compound & symmetry & case & method & remark & result \\
\hline
Sc2Rh4ZnPb & R-3m & - & r2SCAN+rVV10 & - & volume per atom 15.7 Å³ per atom \\
Cd4Te3Se & P-43m & - & r2SCAN+rVV10 & - & calculated band-gap energy 1.02 eV \\
Cs₃Au₂I & Immm & -3% strain along the [001] axis, no transverse cell relaxation & PBEsol & - & lowest optical-branch frequency at the BZ center (negative for an imaginary mode) 23.24 cm^-1 \\
RhPdSi & F4̄3m & - & r²SCAN & - & spectral reflectance R(λ) at 450 nm 45 %; spectral reflectance R(λ) at 550 nm 59 %; spectral reflectance R(λ) at 633 nm 58 %; spectral reflectance R(λ) at 650 nm 58 % \\
C₁₁H₈FNO & P1̄ & - & r2SCAN+rVV10 & - & size of the N NMR quadrupolar coupling C_Q 1.97 MHz; position of the highest-frequency peak in the nitrogen NQR spectrum 1.74 MHz; V_zz(F) 27.1 ×10²¹ V/m²; asymmetry parameter of the electric field gradient at F 0.19 \\
AcZnTaO₅ & C2/c & - & r²SCAN & - & electron effective mass m* 1.10 m_e \\
Ru₂NbGe & I4/mmm & - & r²SCAN & - & electronic DOS at the Fermi energy 0.41 per eV per atom \\
CaV₂O₄ & C222₁ & - & r2SCAN+U & - & formation enthalpy -2.80 eV atom⁻¹ \\
C₁₈H₁₄O₂Se₂ & P1̄ & +1.5% (001) biaxial strain & rVV10 & doubtful & electron effective mass m* 1.02 m_e \\
Y₂SiMoO₈ & I4̄ & - & PBEsol & doubtful: the cell is unstable against strain in DFT & C11 239.8 GPa; C12 174.0 GPa; C13 99.17 GPa; C33 240.4 GPa; C44 14.85 GPa \\
HI & Pnma & - & HSE06+BSE & - & lowest direct exciton binding energy 1.455 eV; energy of the lowest optically active exciton 3.727 eV; refractive index n at 589 nm with electron-hole interaction 1.965 \\
La2PdS3 & C2/c & electrons & HSE06+SOC & - & Seebeck coefficient at 300 K and a carrier concentration of 1e+18 cm⁻³ -361 μV K⁻¹; Seebeck coefficient at 300 K and a carrier concentration of 1e+19 cm⁻³ -175 μV K⁻¹; Seebeck coefficient at 300 K and a carrier concentration of 1e+20 cm⁻³ -52 μV K⁻¹ \\
Rb3CaCe2S6 & C2/m & - & r2SCAN+rVV10 & - & shortest Ce–S distance 2.80 Å; shortest Ca–S distance 2.87 Å; shortest Rb–S distance 3.29 Å \\
Ti₂RuS₄ & C2/m & - & r²SCAN & - & volume per atom 16.3 Å³ per atom \\
TaVB4 & P6/mmm & (10-12) surface & r²SCAN & - & work function φ 4.55 eV \\
C₁₀H₁₄GeN₆O₄ & C2/c & - & r2SCAN+rVV10 & - & E_above_hull 299 meV/atom; cohesive energy of the solid 4.61 eV atom⁻¹; crystal density 1.70 g/cc \\